{"compound": "Zn₄Eu₂Si₃Ge", "space_group": "No. 38", "method": "PBEsol+D3(BJ)+U", "remark": "another spin order may be lower", "total magnetic moment [μB/formula unit]": 14.04}
{"compound": "NdCuSn", "space_group": "P63mc", "method": "DFT-r2SCAN", "remark": "4f moments left out", "total magnetic moment [μB/formula unit]": 0.00}
{"compound": "Fe11O16", "space_group": "P2/m", "method": "r2SCAN+U", "total magnetic moment [μB/formula unit]": 14.00}
{"compound": "InCuAs₂O₄BrF", "space_group": "No. 2", "method": "r2SCAN+rVV10", "total magnetic moment [μB/formula unit]": 0.00}
{"compound": "Ca₃GeTe₄", "space_group": "No. 160", "method": "r2SCAN+rVV10", "total magnetic moment [μB/formula unit]": 0.00}
{"compound": "BeP2", "space_group": "P21", "method": "DFT-HSE06", "total magnetic moment [μB/formula unit]": 0.00}
{"compound": "MnNa₂Ge₂Se₆", "space_group": "No. 140", "method": "DFT (LDA)", "remark": "in its own antiferromagnetic order", "total magnetic moment [μB/formula unit]": 0.00}
{"compound": "Co₇Mn", "space_group": "No. 225", "method": "DFT-r2SCAN", "total magnetic moment [μB/formula unit]": 15.85}
{"compound": "Ni₄PtCo₂Fe", "space_group": "No. 115", "method": "DFT-PBEsol", "remark": "another spin order may be lower", "total magnetic moment [μB/formula unit]": 8.92}
{"compound": "Al₂FeY", "space_group": "No. 63", "method": "optB86b-vdW", "total magnetic moment [μB/formula unit]": 1.45}
{"compound": "NiCs₂O₂", "space_group": "No. 139", "method": "DFT-r2SCAN", "total magnetic moment [μB/formula unit]": 0.00}
{"compound": "Ba8IrO2", "space_group": "C2/m", "method": "DFT-r2SCAN", "remark": "the magnetic order is undecided", "total magnetic moment [μB/formula unit]": 0.54}
{"compound": "TaTiO₄", "space_group": "No. 109", "method": "r2SCAN+U", "total magnetic moment [μB/formula unit]": 0.00}
{"compound": "Mg2CoBiO6", "space_group": "Cmcm", "method": "PBE+U", "total magnetic moment [μB/formula unit]": 0.00}
{"compound": "LiOsF6", "space_group": "R-3", "method": "DFT-r2SCAN", "total magnetic moment [μB/formula unit]": 0.00}
{"compound": "SrCa7V6O14", "space_group": "R-3", "method": "r2SCAN+U", "total magnetic moment [μB/formula unit]": 0.00}
{"compound": "CrBaRbO₃", "space_group": "No. 64", "method": "DFT-r2SCAN", "remark": "another spin order may be lower", "total magnetic moment [μB/formula unit]": 3.0}
{"compound": "AlHg₂AgSe₄", "space_group": "No. 121", "method": "r2SCAN+rVV10", "total magnetic moment [μB/formula unit]": 0.00}
{"compound": "Zn₄IrC₃", "space_group": "No. 7", "method": "DFT-r2SCAN", "total magnetic moment [μB/formula unit]": 0.00}
{"compound": "PuCdO₄", "space_group": "No. 65", "method": "r2SCAN+U", "total magnetic moment [μB/formula unit]": 0.00}
{"compound": "stannite-type InMn₂CuSe₄", "method": "DFT-r2SCAN", "total magnetic moment [μB/formula unit]": 0.00}
{"compound": "SnNi2S3", "space_group": "P-3m1", "method": "HSE12s", "remark": "doubtful: it relaxed to a cell whose proportions differ from the given one's by over 8%; other calculations of this phase find no net moment", "total magnetic moment [μB/formula unit]": 1.00}
{"compound": "Ga₂₃Ru₈Mg", "space_group": "No. 12", "method": "DFT-r2SCAN", "total magnetic moment [μB/formula unit]": 0.00}
{"compound": "CoMn", "space_group": "Pm-3m", "method": "LAK", "total magnetic moment [μB/formula unit]": 5.08}